With DFT-r2SCAN, we obtain for a neutral Se vacancy (site 5 of 8) in MgZnSe2 (space group Cm) (32-atom cell) an average outward displacement of the defect's nearest neighbors of -0.218 Å and a largest displacement magnitude among host-lattice atoms of 1.123 Å.
With r2SCAN+U, we obtain for Ag2FeO4 (space group Fddd, #70) a shear modulus of 24.4 GPa, an elastic modulus (E) of 67.0 GPa, a Poisson's ratio σ of 0.37, a density ρ of 6.02 g/cc, a K of 76.4 GPa and a universal anisotropy index (5G_V/GR + KV/KR − 6) of 5.2.